monoclinic Rh2CrNa3Se6 [C2/m] / r2SCAN / hole effective mass at 15° from the a axis: 1.4 m0 / effective hole mass parallel to b: 2.9 m0 / valence-band hole effective mass at an angle of 15° to the reciprocal axis c*: 4.3 m0
FeRuIr2 [Pmmm] / r2SCAN + spin-orbit coupling / m_orb(Fe) for M ∥ c: 0.104 μ_B / m_orb(Ir) for M ∥ c: -0.007 μ_B / orbital moment μ_L of Ir for spins parallel to the a axis: -0.040 μ_B
anatase titanium(IV) oxide, complex formed by Ti-site Mg and an O vacancy defect / r2SCAN / binding energy E_b (isolated defects minus complex) for Mg_Ti^-2 + Vac_O^+2 ⇌ (Mg_Ti-Vac_O)^0: 0.47 eV
α-Mg3Sb2(10-11) with a rhombohedral InSe(0001) overlayer / r2SCAN+rVV10 with HSE06 band edges / barrier height for holes going from the film to the substrate: -1.75 eV / barrier height for electrons going from the substrate to the film: -1.14 eV
tetragonal CuPd4Co [P4/mmm] / r2SCAN + spin-orbit coupling / m_orb(Co) for M ∥ c: 0.103 μ_B / orbital moment μ_L of Co for spins parallel to the a axis: 0.086 μ_B
tetragonal ZnZr2 [I4/mmm] / r2SCAN / highest phonon frequency ω_max: 208 cm^-1 / first moment of the normalized phonon density of states: 136 cm^-1 / Debye temperature θ_D from the average phonon frequency: 261 K / largest gap in the phonon spectrum: 0 cm^-1 / E_ZPE: 25.3 meV per atom / gravimetric heat capacity at constant volume (298 K): 0.290 J/g·K
rhombohedral GaAu4MgSc2 [R-3m] / r2SCAN / bare conduction-electron plasma energy E_p: 4.78 eV / minimum principal-axis bare plasma energy ħω_p,min: 4.62 eV / lowest-energy plasmon: 11.64 eV / plasmonic figure of merit −ε′/ε″ at 633 nm: 0.77 / fraction of incident sunlight absorbed by an opaque specimen: 32 % / light transmittance τ_v of a 10 nm layer: 38 %
trigonal Zn2Ba2O2TeSe [P3m1] / r2SCAN / avg. Bader charge (Ba): 1.51 e / avg. Bader charge (Zn): 0.86 e / avg. Bader charge (O): -1.38 e / avg. Bader charge (Te): -0.91 e / avg. Bader charge (Se): -1.07 e
Sr3ZnN2O [P4/mmm] / LDA / average volume per atom: 17.5 Å³/atom
Mg(AsF6)2 [P-1] / r2SCAN and r2SCAN+rVV10 / electronic contribution to the dielectric constant: 2.05 / ionic part of the relative permittivity: 1.94 / real part of the refractive index: 1.43 / double refraction: 0.002 / sub-gap reflectivity R: 0.032 / electronic polarizability α_e: 10.9 Å³ per formula unit
hexagonal Sn2CoTi6 [P-62m] / r2SCAN / plasma frequency: 1.92 eV / Fermi-surface rms average of v_F: 2.23 ×10⁵ m/s / ρλ: 34.9 ×10⁻¹⁶ Ω m² / lowest free-carrier plasma energy: 0.93 eV / maximum plasma frequency: 3.06 eV / electrical resistivity times electron mean free path (ρ·λ) for transport along the best axis: 16.1 ×10⁻¹⁶ Ω m²
ScCuO2 [P-421m] / PBEsol (remark: doubtful) / ε_s: 32.1